DFT results

Sc₄ZnGa (space group C2/m, monoclinic) was studied in r2SCAN, where its Ga 4p PDOS per atom integrated over occupied states equals 2.8 and its barycentre of the filled part of the Ga 4p band referenced to the Fermi energy equals -2.12 eV. Zr₄W₂Al₃C₃ (space group C2/c, monoclinic) was studied in r2SCAN, where its C 2p PDOS per atom integrated over occupied states equals 3.2 and its barycentre of the filled part of the C 2p band referenced to the Fermi energy equals -4.38 eV. La₈Ru₃Rh (space group Cm, monoclinic) was studied in r2SCAN, where its Rh 4d PDOS per atom integrated over occupied states equals 8.3 and its barycentre of the filled part of the Rh 4d band referenced to the Fermi energy equals -2.85 eV. perovskite KMgF3 (space group Pm-3m) was studied in r2SCAN, where its K 3p PDOS per atom integrated over occupied states equals 6.0, its mean energy of the filled potassium 3p states measured from the valence band edge equals -9.25 eV, its F 2p PDOS per atom integrated over occupied states equals 5.8 and its mean energy of the filled fluorine 2p states measured from the valence band edge equals -1.20 eV. Within r2SCAN, Cs₂Sr(SeO₃)₂ (space group R3̄m, rhombohedral) is found to have a Cs 5p PDOS per atom integrated over occupied states of 6.0, a mean energy of the filled cesium 5p states measured from the valence band edge of -6.77 eV, a Se 4p PDOS per atom integrated over occupied states of 2.2, a mean energy of the filled selenium 4p states measured from the valence band edge of -4.52 eV, an O 2p PDOS per atom integrated over occupied states of 5.0 and a mean energy of the filled oxygen 2p states measured from the valence band edge of -2.16 eV. Within r2SCAN, CeHO (space group R3̄m, rhombohedral) is found to have a Ce 5d PDOS per atom integrated over occupied states of 1.3, a mean energy of the filled cerium 5d states measured from the valence band edge of -4.95 eV, a Ce 4f PDOS per atom integrated over occupied states of 1.2, a mean energy of the filled cerium 4f states measured from the valence band edge of -0.64 eV, an O 2p PDOS per atom integrated over occupied states of 4.7 and a mean energy of the filled oxygen 2p states measured from the valence band edge of -4.89 eV. CsRa₂Nb₃O₁₀ (space group P4/mmm, tetragonal) was studied in r2SCAN, where its Cs 5p PDOS per atom integrated over occupied states equals 5.9, its mean energy of the filled cesium 5p states measured from the valence band edge equals -6.76 eV, its Nb 4d PDOS per atom integrated over occupied states equals 2.6, its mean energy of the filled niobium 4d states measured from the valence band edge equals -3.49 eV, its O 2p PDOS per atom integrated over occupied states equals 5.0 and its mean energy of the filled oxygen 2p states measured from the valence band edge equals -2.16 eV. Ni₂RuRh₅ (space group I4/mmm, tetragonal) was studied in r2SCAN, where its Ni 3d PDOS per atom integrated over occupied states equals 8.7, its barycentre of the filled part of the Ni 3d band referenced to the Fermi energy equals -2.23 eV, its Ru 4d PDOS per atom integrated over occupied states equals 7.2, its barycentre of the filled part of the Ru 4d band referenced to the Fermi energy equals -2.95 eV, its Rh 4d PDOS per atom integrated over occupied states equals 8.2 and its barycentre of the filled part of the Rh 4d band referenced to the Fermi energy equals -3.07 eV. AgFeP₂O₇ (space group P2₁/c, monoclinic) was studied in r2SCAN+U, where its Ag 4d PDOS per atom integrated over occupied states equals 9.9, its mean energy of the filled silver 4d states measured from the valence band edge equals -0.87 eV, its Fe 3d PDOS per atom integrated over occupied states equals 5.6, its mean energy of the filled iron 3d states measured from the valence band edge equals -6.42 eV, its P 3p PDOS per atom integrated over occupied states equals 1.1 and its mean energy of the filled phosphorus 3p states measured from the valence band edge equals -6.10 eV. C₁₆H₁₄FeN₆S₄ (space group P1̄, triclinic) was studied in r2SCAN+rVV10, where its Fe 3d PDOS per atom integrated over occupied states equals 6.2, its mean energy of the filled iron 3d states measured from the valence band edge equals -3.14 eV, its C 2p PDOS per atom integrated over occupied states equals 2.4, its mean energy of the filled carbon 2p states measured from the valence band edge equals -6.61 eV, its N 2p PDOS per atom integrated over occupied states equals 3.5 and its mean energy of the filled nitrogen 2p states measured from the valence band edge equals -6.04 eV. Within r2SCAN, MgPdAu₂ (space group P4/mmm, tetragonal) is found to have a Pd 4d PDOS per atom integrated over occupied states of 9.5, a barycentre of the filled part of the Pd 4d band referenced to the Fermi energy of -2.84 eV, an Au 5d PDOS per atom integrated over occupied states of 9.8 and a barycentre of the filled part of the Au 5d band referenced to the Fermi energy of -4.88 eV. Within r2SCAN+U, Li₄Co₃Sn₃Sb₂O₁₆ (space group Cm, monoclinic) is found to have a Sb 5s PDOS per atom integrated over occupied states of 0.7, a mean energy of the filled antimony 5s states measured from the valence band edge of -9.20 eV, a Sb 5p PDOS per atom integrated over occupied states of 1.1, a mean energy of the filled antimony 5p states measured from the valence band edge of -5.73 eV, an O 2p PDOS per atom integrated over occupied states of 5.1 and a mean energy of the filled oxygen 2p states measured from the valence band edge of -3.75 eV. Within r2SCAN, Ti2FePd9 (space group P4/mmm) is found to have a Ti 3d PDOS per atom integrated over occupied states of 2.6, a barycentre of the filled part of the Ti 3d band referenced to the Fermi energy of -2.59 eV, a Fe 3d PDOS per atom integrated over occupied states of 6.3, a barycentre of the filled part of the Fe 3d band referenced to the Fermi energy of -4.15 eV, a Pd 4d PDOS per atom integrated over occupied states of 9.3 and a barycentre of the filled part of the Pd 4d band referenced to the Fermi energy of -3.08 eV. UCo (space group I213) was studied in r2SCAN, where its U 6d PDOS per atom integrated over occupied states equals 3.0, its barycentre of the filled part of the U 6d band referenced to the Fermi energy equals -3.03 eV, its U 5f PDOS per atom integrated over occupied states equals 3.0, its barycentre of the filled part of the U 5f band referenced to the Fermi energy equals -1.50 eV, its Co 3d PDOS per atom integrated over occupied states equals 7.7 and its barycentre of the filled part of the Co 3d band referenced to the Fermi energy equals -2.28 eV. Within r2SCAN+rVV10, Tl₂Hg₂PaI₆ (space group C2/m, monoclinic) is found to have a Tl 6s PDOS per atom integrated over occupied states of 2.0, a mean energy of the filled thallium 6s states measured from the valence band edge of -5.27 eV, a Tl 6p PDOS per atom integrated over occupied states of 0.9, a Hg 5d PDOS per atom integrated over occupied states of 10, a mean energy of the filled mercury 5d states measured from the valence band edge of -5.35 eV and a Pa 6d PDOS per atom integrated over occupied states of 2.4. Y3Ag3ZrTe8 (space group R-3m) was studied in r2SCAN+rVV10, where its Ag 4d PDOS per atom integrated over occupied states equals 9.9, its mean energy of the filled silver 4d states measured from the valence band edge equals -3.86 eV, its Y 4d PDOS per atom integrated over occupied states equals 1.9, its Zr 4d PDOS per atom integrated over occupied states equals 2.6, its mean energy of the filled zirconium 4d states measured from the valence band edge equals -2.76 eV and its Te 5s PDOS per atom integrated over occupied states equals 1.8. Within r2SCAN, Pt₁₂In₃Sn (space group P4/mmm, tetragonal) is found to have a Sn 5s PDOS per atom integrated over occupied states of 1.4, a barycentre of the filled part of the Sn 5s band referenced to the Fermi energy of -7.88 eV, a Sn 5p PDOS per atom integrated over occupied states of 2.5 and a barycentre of the filled part of the Sn 5p band referenced to the Fermi energy of -5.20 eV. SrCuF6 (space group P-1) was studied in r2SCAN, where its Cu 3d PDOS per atom integrated over occupied states equals 8.6, its mean energy of the filled copper 3d states measured from the valence band edge equals -4.25 eV, its F 2p PDOS per atom integrated over occupied states equals 5.6 and its mean energy of the filled fluorine 2p states measured from the valence band edge equals -2.14 eV. Within r2SCAN, Hf₃InCN (space group P3̄m1, trigonal) is found to have a Hf 5d PDOS per atom integrated over occupied states of 2.7, a barycentre of the filled part of the Hf 5d band referenced to the Fermi energy of -3.29 eV, an In 5s PDOS per atom integrated over occupied states of 1.1, a barycentre of the filled part of the In 5s band referenced to the Fermi energy of -5.71 eV, an In 5p PDOS per atom integrated over occupied states of 2.2 and a barycentre of the filled part of the In 5p band referenced to the Fermi energy of -2.86 eV. Within r2SCAN+rVV10, La2U2Se9 (space group Pmma) is found to have a Se 4p PDOS per atom integrated over occupied states of 4.3 and a barycentre of the filled part of the Se 4p band referenced to the Fermi energy of -2.91 eV. Within r2SCAN, Au2SbSe (space group R-3m) is found to have an Au 5d PDOS per atom integrated over occupied states of 9.6, a barycentre of the filled part of the Au 5d band referenced to the Fermi energy of -4.52 eV, a Sb 5s PDOS per atom integrated over occupied states of 1.8, a barycentre of the filled part of the Sb 5s band referenced to the Fermi energy of -9.46 eV, a Sb 5p PDOS per atom integrated over occupied states of 3.2 and a barycentre of the filled part of the Sb 5p band referenced to the Fermi energy of -3.83 eV. YbFe₂O₄ (space group C2/m, monoclinic) was studied in r2SCAN+U, where its O 2p PDOS per atom integrated over occupied states equals 5.1 and its barycentre of the filled part of the O 2p band referenced to the Fermi energy equals -4.62 eV. Within r2SCAN+rVV10, SbTeAt (space group P3m1) is found to have a Sb 5s PDOS per atom integrated over occupied states of 2.0, a mean energy of the filled antimony 5s states measured from the valence band edge of -8.79 eV, a Sb 5p PDOS per atom integrated over occupied states of 2.7, a mean energy of the filled antimony 5p states measured from the valence band edge of -3.76 eV, a Te 5s PDOS per atom integrated over occupied states of 1.9 and a mean energy of the filled tellurium 5s states measured from the valence band edge of -11.10 eV. Within r2SCAN+U+rVV10, CaFe₂Cl₆ (space group C2/m, monoclinic) is found to have a Fe 3d PDOS per atom integrated over occupied states of 6.2, a mean energy of the filled iron 3d states measured from the valence band edge of -3.58 eV, a Cl 3p PDOS per atom integrated over occupied states of 5.6 and a mean energy of the filled chlorine 3p states measured from the valence band edge of -2.67 eV. Within r2SCAN, LaCu₂In₄ (space group Pnma, orthorhombic) is found to have an In 5s PDOS per atom integrated over occupied states of 1.2, a barycentre of the filled part of the In 5s band referenced to the Fermi energy of -5.63 eV, an In 5p PDOS per atom integrated over occupied states of 2.1 and a barycentre of the filled part of the In 5p band referenced to the Fermi energy of -3.08 eV. Within r2SCAN, Y₆GeTe₂S₃ (space group C2/m, monoclinic) is found to have an Y 4d PDOS per atom integrated over occupied states of 2.1, a Ge 4s PDOS per atom integrated over occupied states of 1.3, a barycentre of the filled part of the Ge 4s band referenced to the Fermi energy of -8.59 eV, a Ge 4p PDOS per atom integrated over occupied states of 3.3, a barycentre of the filled part of the Ge 4p band referenced to the Fermi energy of -2.07 eV and a Te 5s PDOS per atom integrated over occupied states of 1.6. Within r2SCAN, Hf2CoZn (space group P4/mmm) is found to have a Hf 5d PDOS per atom integrated over occupied states of 3.4, a barycentre of the filled part of the Hf 5d band referenced to the Fermi energy of -2.22 eV, a Co 3d PDOS per atom integrated over occupied states of 7.7, a barycentre of the filled part of the Co 3d band referenced to the Fermi energy of -2.57 eV, a Zn 3d PDOS per atom integrated over occupied states of 9.9 and a barycentre of the filled part of the Zn 3d band referenced to the Fermi energy of -7.35 eV. Within r2SCAN, Cu₈ZnIn₂ (space group Immm, orthorhombic) is found to have a Cu 3d PDOS per atom integrated over occupied states of 9.8, a barycentre of the filled part of the Cu 3d band referenced to the Fermi energy of -3.18 eV, a Zn 3d PDOS per atom integrated over occupied states of 10, a barycentre of the filled part of the Zn 3d band referenced to the Fermi energy of -7.66 eV, an In 5s PDOS per atom integrated over occupied states of 1.3 and a barycentre of the filled part of the In 5s band referenced to the Fermi energy of -6.11 eV. Within r2SCAN, CaPd₃Bi₂ (space group C2/m, monoclinic) is found to have a Pd 4d PDOS per atom integrated over occupied states of 9.4, a barycentre of the filled part of the Pd 4d band referenced to the Fermi energy of -2.89 eV, a Bi 6s PDOS per atom integrated over occupied states of 1.8, a barycentre of the filled part of the Bi 6s band referenced to the Fermi energy of -11.34 eV, a Bi 6p PDOS per atom integrated over occupied states of 3.5 and a barycentre of the filled part of the Bi 6p band referenced to the Fermi energy of -3.35 eV. BiSn₄Se₅ (space group I4, tetragonal) was studied in r2SCAN+rVV10, where its Bi 6s PDOS per atom integrated over occupied states equals 2.0, its barycentre of the filled part of the Bi 6s band referenced to the Fermi energy equals -11.42 eV, its Bi 6p PDOS per atom integrated over occupied states equals 2.5, its barycentre of the filled part of the Bi 6p band referenced to the Fermi energy equals -4.08 eV, its Sn 5s PDOS per atom integrated over occupied states equals 1.9 and its barycentre of the filled part of the Sn 5s band referenced to the Fermi energy equals -6.78 eV. Mn2NbV3O12 (space group P1) was studied in r2SCAN+U, where its O 2p PDOS per atom integrated over occupied states equals 4.8 and its mean energy of the filled oxygen 2p states measured from the valence band edge equals -3.70 eV. Within r2SCAN+U, Ba₃Mn₂TaO₉ (space group C2/m, monoclinic) is found to have an O 2p PDOS per atom integrated over occupied states of 5.1 and a mean energy of the filled oxygen 2p states measured from the valence band edge of -2.68 eV.